Computed values

According to r²SCAN, PtPdMn in P4/mmm, no. 123 has a conventional cell volume of 177.7 Å³ and a number of formula units Z of 4.
According to r²SCAN, EuCo2Al9 in P6/mmm has a conventional cell volume (12 atoms) of 205.4 Å³.
According to PET-OMAD-S (machine-learned potential), CGe₈Si₃ in P3m1, no. 156 has a conventional cell volume of 239.9 Å³ and a number of atoms in the cell of 12.
According to r²SCAN, CuEuAs in I4₁md, no. 109 has a conventional cell volume of 251.2 Å³, a number of formula units Z of 4 and a volume per atom of 20.93 Å³.
At the r²SCAN level, ZrBaP₂ in Pmmn, no. 59 shows a conventional cell volume (Z = 2) of 226.1 Å³.
According to r²SCAN, LaK₃As₂ in Ibam, no. 72 has a conventional cell volume (24 atoms) of 963.4 Å³.
At the PBEsol level, HgPbK₂Cl₆ in R3, no. 146 shows a conventional cell volume (hexagonal axes) of 899.9 Å³, a number of formula units Z of 3 and a volume per atom of 30.00 Å³.
According to r²SCAN, Al₂InBeAsSe₄ in P1, no. 1 has a conventional cell volume of 215.8 Å³ and a number of formula units Z of 1.